formula, symmetry, method, result
Ga3GdO6, Cm, MACE-MPA-0 (machine-learned potential), conventional cell volume 251.5 Å³; number of atoms in the cell 20; volume per atom 12.58 Å³
BaTi2HfO6, R32, MACE-MPA-0 (machine-learned potential), "cell volume (hexagonal axes, 30 atoms) 370.9 Å³; volume per atom 12.36 Å³"
CaAl2Si2-type BaMg2As2, P-3m1, DFT (PBE), cell volume V 136.9 Å³; number of atoms in the cell 5; volume per atom 27.37 Å³
CrFe3As3, C2/m, r²SCAN+rVV10, volume of the unit cell (28 atoms) 422.2 Å³; volume per atom 15.08 Å³
α-CsSnI3, Pm-3m, PBEsol+D3(BJ), volume of the conventional unit cell 221.7 Å³; number of formula units Z 1
Ca3Ru, Cmmm, r2SCAN meta-GGA, volume of the conventional unit cell 534.4 Å³; number of formula units Z 4
La2Cu2GeSn, P-6m2, PET-MAD-S 1.6 (machine-learned potential), volume of the conventional unit cell 141.5 Å³; number of formula units Z 1; volume per atom 23.58 Å³
Ti2Pt3AlGe3, P3m1, r2SCAN meta-GGA, volume of the unit cell 157.2 Å³; number of formula units Z 1
FeRhF8, C2/m, r²SCAN+U, unit-cell volume (20 atoms) 257.2 Å³; volume per atom 12.86 Å³
Ga3AsS3, Pmn21, r2SCAN meta-GGA, unit cell volume 316.0 Å³; number of formula units Z 2; volume per atom 22.57 Å³
Cd4SSe2Te, Pmm2, PET-OMAD-S (machine-learned potential), cell volume V 229.3 Å³; number of formula units Z 1
NiAu3, I4/mmm, revTPSS, unit cell volume (8 atoms) 123.1 Å³
SnPtSSe3, C2/m, DFT-LDA, unit cell volume 509.6 Å³; number of formula units Z 4
FrAsN2, Fd-3m, r2SCAN meta-GGA, cell volume 550.9 Å³; number of atoms in the cell 32
BaInPb, P63/mmc, r²SCAN+rVV10, unit cell volume 420.2 Å³; number of formula units Z 4
HfTiGa4Al6, I-42m, r2SCAN meta-GGA, cell volume V 413.7 Å³; number of atoms in the cell 24
PtPd2Al, Fmmm, DFT (PBEsol), unit-cell volume (Z = 8) 461.9 Å³
SrP5, P21, r2SCAN meta-GGA, unit cell volume 556.8 Å³; number of atoms in the cell 24
NbTa5IrPt, Pmm2, r2SCAN meta-GGA, unit-cell volume 137.1 Å³; number of atoms in the cell 8
Ca4Cu5Ag, C2/m, r2SCAN meta-GGA, conventional cell volume 410.2 Å³; number of formula units Z 2
KMgBi, P4/nmm, DFT (PBEsol), unit cell volume (6 atoms) 198.0 Å³
CaMgLi, I4mm, r2SCAN meta-GGA, volume of the conventional unit cell (6 atoms) 166.0 Å³
K2CuF4, Cmce, r2SCAN meta-GGA, unit-cell volume (28 atoms) 432.3 Å³
Rh3Co, Pm-3m, TPSS, unit cell volume (Z = 1) 52.72 Å³
KBSe2, R-3c, r²SCAN+rVV10, unit cell volume (hexagonal axes) 1974 Å³; number of atoms in the cell 72
NaZn13-type BaCu13, -, r²SCAN+rVV10, cell volume (112 atoms) 1539 Å³
InGa2Al2P5, Cm, DFT (PBEsol), unit-cell volume 424.0 Å³; number of formula units Z 2
Co6Al5Si, Cmmm, r2SCAN meta-GGA, unit cell volume (24 atoms) 268.8 Å³
MoNiSi, F-43m, SevenNet-0 (machine-learned potential), unit cell volume 173.0 Å³; number of atoms in the cell 12
ordered Cd0.5Zn0.5S0.5Se0.5, R3m, Stillinger-Weber (force field), "unit cell volume (hexagonal axes, 12 atoms) 285.8 Å³"
BiOS, I4/mmm, r²SCAN+rVV10, unit cell volume (12 atoms) 223.4 Å³; volume per atom 18.62 Å³
Mg3Pt3Al2, Immm, DFT (PBEsol), cell volume V 248.5 Å³; number of formula units Z 2